Within HSE06+D3, beryllium polonide (space group No. 216) is found to have a volume of the conventional unit cell of 188.9 Å³, a number of atoms in the cell of 8 and a volume per atom of 23.61 Å³.
B6P5N (space group No. 8) was studied in DFT (r2SCAN), where its unit-cell volume (24 atoms) equals 254.2 Å³.
Within DFT (r2SCAN), YNb2O3 (space group No. 2) is found to have a cell volume (Z = 4) of 330.0 Å³.
Within mBEEF, Ni2CuAl (space group Pmmn) is found to have a unit cell volume of 89.08 Å³ and a number of formula units Z of 2.